Y4Sn2Sb (I-42d), 119Sn Mössbauer spectrum / DFT (r2SCAN) / δ(Sn) relative to CaSnO3 or SnO2 1.81 mm/s / Mössbauer quadrupole splitting of tin -0.53 mm/s / Vzz(Sn) 6.41 ×10²¹ V/m² / Sn-site field-gradient asymmetry parameter 0.14
LaCuSnS3 (P21/m), 119Sn Mössbauer spectrum / DFT (r2SCAN) / δ(Sn) relative to CaSnO3 or SnO2 4.02 mm/s / Mössbauer quadrupole splitting of tin 0.24 mm/s / Vzz(Sn) -2.84 ×10²¹ V/m² / Sn-site field-gradient asymmetry parameter 0.25
AlSnO3 (P-31m), 119Sn Mössbauer spectrum / DFT (r2SCAN) / δ(Sn) relative to CaSnO3 or SnO2 1.01 mm/s / Mössbauer quadrupole splitting of tin 0.73 mm/s / Vzz(Sn) -8.82 ×10²¹ V/m² / Sn-site field-gradient asymmetry parameter 0.00
Sr3Pd4Sn2 (#12), tin-119 Mössbauer spectra / DFT (r2SCAN) / δ(Sn) relative to CaSnO3 or SnO2 1.72 mm/s / Mössbauer quadrupole splitting of tin -0.79 mm/s / Vzz(Sn) 9.50 ×10²¹ V/m² / Sn-site field-gradient asymmetry parameter 0.14
Au6Sn2Si (#14), tin-119 Mössbauer spectra / DFT (r2SCAN) / δ(Sn) relative to CaSnO3 or SnO2 2.69 mm/s / Mössbauer quadrupole splitting of tin -0.51 mm/s / Vzz(Sn) 5.71 ×10²¹ V/m² / Sn-site field-gradient asymmetry parameter 0.66
Mg5Pd4Sn (#123), tin-119 Mössbauer spectra / DFT (r2SCAN) / δ(Sn) relative to CaSnO3 or SnO2 2.40 mm/s / Mössbauer quadrupole splitting of tin 0.55 mm/s / Vzz(Sn) -6.60 ×10²¹ V/m² / Sn-site field-gradient asymmetry parameter 0.00
Cu2MnSnSeS3 (#8), tin-119 Mössbauer spectra / DFT (r2SCAN) / δ(Sn) relative to CaSnO3 or SnO2 1.71 mm/s / Mössbauer quadrupole splitting of tin 0.15 mm/s / Vzz(Sn) -1.76 ×10²¹ V/m² / Sn-site field-gradient asymmetry parameter 0.28
ZrPt9Sn2 (#123), tin-119 Mössbauer spectra / DFT (r2SCAN) / δ(Sn) relative to CaSnO3 or SnO2 1.42 mm/s / Mössbauer quadrupole splitting of tin -0.09 mm/s / Vzz(Sn) 1.11 ×10²¹ V/m² / Sn-site field-gradient asymmetry parameter 0.00
Ba3MnSn2O9 (#164), tin-119 Mössbauer spectra / DFT (r2SCAN) / δ(Sn) relative to CaSnO3 or SnO2 0.07 mm/s / Mössbauer quadrupole splitting of tin 0.02 mm/s / Vzz(Sn) -0.28 ×10²¹ V/m² / Sn-site field-gradient asymmetry parameter 0.02
Ni3SnTe5 (#10), tin-119 Mössbauer spectra / DFT (r2SCAN) / δ(Sn) relative to CaSnO3 or SnO2 2.54 mm/s / Mössbauer quadrupole splitting of tin -0.96 mm/s / Vzz(Sn) 11.1 ×10²¹ V/m² / Sn-site field-gradient asymmetry parameter 0.50
Y4SnCBi (#63), tin-119 Mössbauer spectra / DFT (r2SCAN) / δ(Sn) relative to CaSnO3 or SnO2 1.73 mm/s / Mössbauer quadrupole splitting of tin 0.55 mm/s / Vzz(Sn) -6.64 ×10²¹ V/m² / Sn-site field-gradient asymmetry parameter 0.04
BaCuAgSn2 (#119), tin-119 Mössbauer spectra / DFT (r2SCAN) / δ(Sn) relative to CaSnO3 or SnO2 1.99 mm/s / Mössbauer quadrupole splitting of tin -0.90 mm/s / Vzz(Sn) 10.9 ×10²¹ V/m² / Sn-site field-gradient asymmetry parameter 0.05